Calculations on Cu2Ge3Se5 [R-3m] with PBEsol yield a volume of 18.8 Å³/atom.
With r2SCAN, we obtain for La2Pd2Al [C2/c] a reflectance (450 nm) of 42 %, a reflectance (550 nm) of 58 %, a reflectance (633 nm) of 63 % and a reflectance (650 nm) of 64 %.
With HSE06 with r2SCAN's spin-orbit shift, we obtain for a vertical BiTeCl/WSi2N4 heterostructure of monolayers (remark: unreliable, as it has next to no gap) a calculated lower sheet's gap of 2.73 eV and a calculated upper sheet's gap of 1.54 eV.
With r2SCAN, we obtain for BaLa2CrN4 [Cmcm] a volume of 17.6 Å³/atom.
With r2SCAN+rVV10, we obtain for ScThI6 [P-31m] a field gradient Vzz (Sc) of -3.68 ×10²¹ V/m², a field gradient's asymmetry (Sc) of 0.00, a quadrupole coupling size (Sc) of 19.6 MHz, a highest NQR line (Sc) of 4.20 MHz, a field gradient Vzz (Th) of -18.7 ×10²¹ V/m² and a field gradient's asymmetry (Th) of 0.00.
Calculations on Pt5Al [Cmmm] with r2SCAN yield a unscreened plasma energy of free electrons of 4.89 eV, a least unscreened plasma energy over polarisations of 4.22 eV, a plasmonic quality −ε1/ε2 at 633 nm of 0.30, a sunlight absorbed by an opaque piece of 32 %, a daylight through a 10 nm film of 16 % and a width of hyperbolic range of 0.00 eV.
With r2SCAN with spin–orbit coupling, we obtain for Sr3BiN [Pm-3m] a valence spin splitting of 0.00 meV, a valence spin splitting coefficient α of 0.00 eV Å, a conduction spin splitting of 0.00 meV and a conduction spin splitting coefficient α of 0.00 eV Å.
Calculations on amorphous Sb28Ge10Se57Te5 with r2SCAN (remark: a learned potential made the glass) yield a static dielectric constant of 19.3.
Calculations on hole-type charge carriers in NaAu(SO4)2 [P21/c] with HSE06 with spin–orbit coupling (remark: The holes are so heavy that they may hop rather than move in bands, which the calculation assumes) yield a Seebeck coefficient at 900 K (doping 1e+18 per cm³) of 842 μV/K, a Seebeck coefficient at 900 K (doping 1e+19 per cm³) of 644 μV/K, a Seebeck coefficient at 900 K (doping 1e+20 per cm³) of 446 μV/K and a Seebeck coefficient at 900 K (doping 1e+21 per cm³) of 248 μV/K.
Calculations on ScHfZn3 [Cmcm] with r2SCAN yield a colour CIELAB (L*) of 74, a colour CIELAB (a*) of 3, a colour CIELAB (b*) of 8 and a colour CIELAB (C*) of 8.
With r2SCAN, we obtain for SrMn2As2 [I4/mmm] (at T = 600 K) a median speed (heat carriers along the worst direction) of 1.8 km/s and a median lifetime (heat carriers along the worst direction) of 4.7 ps.
Calculations on FeGeMoO6 [P42nm] with r2SCAN+U yield a bulk modulus of 240 GPa.
With r2SCANh, we obtain for Li2ZnPbO4 [I-42m] a calculated smallest direct gap of 2.100 eV.
Calculations on a self-trapped electron in Zn2Ti3O8 [P4332] with r2SCAN yield a trapping energy of 0.13 eV, a level below conduction band of 0.82 eV, a distortion energy of 0.69 eV and a hopping barrier of 0.05 eV.
Calculations on ZrPtSi2 [Cmcm] with r2SCAN yield a permittivity at 633 nm (ε1) of 0.20 and a permittivity at 633 nm (ε2) of 24.
Calculations on Ca2CuGe2(001) [C2/m] (top layer CaGe, then CaGe) with r2SCAN yield a work function of 3.32 eV.